compound, space group, method, result
KLiSe, P4/nmm, PBEsol+D3(BJ), volume of the unit cell 133.6 Å³; number of atoms in the cell 6
rhombohedral Ge2Sn5Si, R3m, GFN1-xTB (tight binding), cell volume (hexagonal axes) 708.4 Å³; number of formula units Z 3
TbCd2Sn, P4/mmm, r2SCAN+rVV10, unit-cell volume 93.16 Å³; number of formula units Z 1; volume per atom 23.29 Å³
Cr3GaO, Pm-3m, SevenNet-l3i5 (machine-learned potential), conventional cell volume 79.83 Å³; number of atoms in the cell 5
tetragonal Fe3Ni4Sb4, I-42m, r²SCAN, volume of the conventional unit cell 388.5 Å³; number of formula units Z 2
orthorhombic BaSrHf2O6, Imm2, r²SCAN, unit cell volume (20 atoms) 283.0 Å³
spinel Y2MgS4, Fd-3m, r²SCAN, unit cell volume 1380 Å³; number of formula units Z 8
monoclinic Sr2LuBiO6, P21/c, r²SCAN, volume of the conventional unit cell (20 atoms) 290.2 Å³
rhombohedral SbSeBr, R3m, rev-vdW-DF2, conventional cell volume (hexagonal axes) 272.9 Å³; number of formula units Z 3
orthorhombic In3AlP3Sb, Pmm2, optB88-vdW, unit cell volume 221.2 Å³; number of formula units Z 1
tetragonal PbGaAlTe4, P4/nbm, B3LYP, volume of the conventional unit cell 494.2 Å³; number of atoms in the cell 14
MgAg2SnTe4, I-4, MACE-MPA-0 (machine-learned potential), unit cell volume (16 atoms) 554.2 Å³; volume per atom 34.64 Å³
tetragonal Ru4Ni2Al3Ga3, I4/mmm, PET-OMat-S (machine-learned potential), volume of the conventional unit cell (24 atoms) 318.3 Å³
diamond cubic Si, -, PET-OMAD-S (machine-learned potential), volume of the conventional unit cell (8 atoms) 160.4 Å³; volume per atom 20.05 Å³
rhombohedral MgCd2Zn2Te5, R3m, PBEsol+U, cell volume (hexagonal axes) 942.1 Å³; number of formula units Z 3; volume per atom 31.40 Å³
Ni, Fm-3m, r²SCAN, cell volume (4 atoms) 42.03 Å³
monoclinic InCuO, C2/m, SevenNet-0 (machine-learned potential), unit cell volume (Z = 8) 407.7 Å³
monoclinic Na2LiAlF6, P21/c, r²SCAN, unit cell volume 206.8 Å³; number of atoms in the cell 20; volume per atom 10.34 Å³
tetragonal La2Pd3AgAs4, P-4m2, r²SCAN, conventional cell volume (Z = 1) 201.7 Å³
Rh12TiAl3, Fmm2, PET-MAD-S 1.6 (machine-learned potential), volume of the unit cell (64 atoms) 880.2 Å³
rhombohedral KPrS2, R-3m, MACE-MPA-0 (machine-learned potential), "volume of the conventional unit cell (hexagonal axes, 12 atoms) 345.1 Å³; volume per atom 28.76 Å³"
hexagonal LiCl, P63mc, PET-OMat-S (machine-learned potential), volume of the unit cell 83.54 Å³; number of formula units Z 2; volume per atom 20.89 Å³
monoclinic Rb2CaThO4, P2/m, MACE-MPA-0 (machine-learned potential), unit-cell volume (8 atoms) 152.1 Å³
WSiC2, P3m1, r²SCAN, unit cell volume (4 atoms) 46.53 Å³
orthorhombic Rb7H5S, Cmcm, r2SCAN+rVV10, unit cell volume (52 atoms) 1490 Å³
hexagonal TlCuO2, P63/mmc, r²SCAN, unit cell volume (Z = 2) 122.8 Å³
Pt2NCl, P-4m2, MACE-MPA-0 (machine-learned potential), cell volume V 63.92 Å³; number of atoms in the cell 4
trigonal HfBrCl, P-3m1, HSE06+D3, cell volume V (6 atoms) 128.9 Å³; volume per atom 21.48 Å³
BaSrYWO6, P-1, r2SCAN+rVV10, cell volume V 285.6 Å³; number of formula units Z 2
monoclinic Na2Cu(SO4)2, C2/m, r2SCAN+U+rVV10, cell volume V 328.6 Å³; number of atoms in the cell 26
monoclinic Dy2Pt9Ge3, C2/c, r²SCAN, volume of the unit cell (Z = 4) 935.8 Å³; volume per atom 16.71 Å³
monoclinic CdGa2Cl8, C2/m, r2SCAN+rVV10, unit cell volume (Z = 2) 585.0 Å³; volume per atom 26.59 Å³